DFT results

Within r2SCAN, tetragonal Cu₂Te₂O₅Br₂ (space group P4̄) (T = 600 K) is found to have a size of cubic forces relative to harmonic forces in per cent for classical thermal motion of 25, a % of heat-carrying phonon scattering from 4ph processes of 19 and an off-diagonal contribution to lattice thermal conductivity in percent of 53.